Calculated properties

Calculations on Sc4Ru3Cu in P4/mmm with r2SCAN yield a DOS(EF) of 0.47 per eV per atom.